| crystal | symmetry | functional | result |
|---|---|---|---|
| MgCr2O2(PO4)2 | #70 | r²SCAN+U | energy above the ground-state hull 83 meV/atom; N(E_F) 0.09 per eV per atom; unenhanced Sommerfeld coefficient γ 3.1 mJ/(mol K²); mass density 3.78 g/cm³ |
| La2Pt3AgAl4 | #115 | DFT-r2SCAN | energy above the ground-state hull 22 meV/atom; cohesive energy E_c 5.22 eV atom⁻¹; N(E_F) 0.68 per eV per atom; unenhanced Sommerfeld coefficient γ 16.1 mJ/(mol K²); mass density 9.00 g/cm³; formation energy per atom including spin-orbit coupling -1.005 eV atom⁻¹ |